First-principles data

Sc6CrS8 (I4/mmm, tetragonal) was studied in r2SCAN, where its cell volume V equals 556.8 Å³, its number of formula units Z equals 2 and its volume per atom equals 18.56 Å³.
Within PBEsol, In2GaAlSb4 (P3m1, trigonal) is found to have a cell volume V of 253.9 Å³ and a number of formula units Z of 1.
Within r2SCAN, AcGaO3 (R-3c, rhombohedral) is found to have a cell volume V (hexagonal axes, 30 atoms) of 369.6 Å³ and a volume per atom of 12.32 Å³.
Sc2HfRu3Ge3 (Amm2, orthorhombic) was studied in r2SCAN, where its cell volume V equals 290.9 Å³ and its number of atoms in the cell equals 18.
Within PET-OMat-S (machine-learned potential), MoNiAu2 (P4mm, tetragonal) is found to have a cell volume V (Z = 1) of 61.93 Å³ and a volume per atom of 15.48 Å³.
BaRh4O8 (I4/m, tetragonal) was studied in PBE, where its cell volume V (26 atoms) equals 310.4 Å³.
calcium tellurate (Cmcm, orthorhombic) was studied in MACE-MPA-0 (machine-learned potential), where its cell volume V (Z = 4) equals 391.8 Å³.
Within HSE06, lithium metaborate (Pna21, orthorhombic) is found to have a cell volume V of 114.2 Å³, a number of formula units Z of 4 and a volume per atom of 7.140 Å³.
Hf2V3Fe (R-3m, rhombohedral) was studied in SCAN, where its cell volume V (hexagonal axes) equals 271.8 Å³, its number of atoms in the cell equals 18 and its volume per atom equals 15.10 Å³.
PClF2 (Pnma, orthorhombic) was studied in r2SCAN+D4, where its cell volume V (Z = 4) equals 333.4 Å³.
Within HSE06+D3, nitrogen oxychloride (Cm, monoclinic) is found to have a cell volume V (Z = 2) of 117.1 Å³.
AlTa9Se19 (Cm, monoclinic) was studied in r2SCAN+D4, where its cell volume V (58 atoms) equals 1811 Å³ and its volume per atom equals 31.23 Å³.
Li5BrCl4 (Cmcm) was studied in PBE, where its cell volume V equals 839.6 Å³ and its number of formula units Z equals 4.
Y4ScZn (P4/mmm, tetragonal) was studied in r2SCAN, where its cell volume V equals 170.9 Å³ and its number of atoms in the cell equals 6.
Ba4Cu8TeSe7 (Pm, monoclinic) was studied in PBEsol, where its cell volume V equals 426.3 Å³, its number of atoms in the cell equals 20 and its volume per atom equals 21.32 Å³.
Within MS0, YPt2Sb (P63/mmc) is found to have a cell volume V of 159.1 Å³ and a number of atoms in the cell of 8.
WOsSi (F-43m, cubic) was studied in rev-vdW-DF2, where its cell volume V equals 200.3 Å³ and its number of formula units Z equals 4.
Within optB86b-vdW, CsLiAl4Sb2Te4 (I-4m2, tetragonal) is found to have a cell volume V (24 atoms) of 765.8 Å³.
half-Heusler MgNiSb (F-43m) was studied in PBEsol, where its cell volume V equals 217.3 Å³ and its number of formula units Z equals 4.
Within r2SCAN, Pb4Zn2S3Se3 (C2/m, monoclinic) is found to have a cell volume V (24 atoms) of 598.2 Å³.
Within SevenNet-l3i5 (machine-learned potential), Rh2CoNi (C2/m, monoclinic) is found to have a cell volume V (Z = 2) of 102.9 Å³.
CuAl2-type diiron boride was studied in HSE06, where its cell volume V (12 atoms) equals 114.6 Å³ and its volume per atom equals 9.550 Å³.
Pd3In3Sn2 (R3m) was studied in PET-MAD-S 1.6 (machine-learned potential), where its cell volume V (hexagonal axes, Z = 3) equals 518.3 Å³.
Within LDA, PtCu2 (C2/m) is found to have a cell volume V (Z = 4) of 148.2 Å³ and a volume per atom of 12.35 Å³.
GaAl4Sb3As2 (R3m, rhombohedral) was studied in PBEsol, where its cell volume V (hexagonal axes) equals 797.4 Å³ and its number of formula units Z equals 3.
Within r2SCAN+D3(BJ), C12H16NiO2S8 (P-1, triclinic) is found to have a cell volume V (39 atoms) of 469.7 Å³.
Cd2ZnBeTe4 (Pc) was studied in PBEsol, where its cell volume V (16 atoms) equals 464.6 Å³.
Within r2SCAN+rVV10, tetragonal CoFe is found to have a cell volume V of 22.06 Å³, a number of atoms in the cell of 2 and a volume per atom of 11.03 Å³.
HgP2 (C2/m) was studied in PBEsol (remark: doubtful), where its cell volume V equals 121.7 Å³, its number of formula units Z equals 2 and its volume per atom equals 20.28 Å³.
Within r2SCAN, Zr5Sn3O (P63/mcm, hexagonal) is found to have a cell volume V (18 atoms) of 355.5 Å³.
Within LDA, Zn2SeTe (R3m) is found to have a cell volume V (hexagonal axes) of 294.7 Å³ and a number of formula units Z of 3.
Within r2SCAN+rVV10, Fr4Ag6S5 (P31m) is found to have a cell volume V of 505.9 Å³ and a number of atoms in the cell of 15.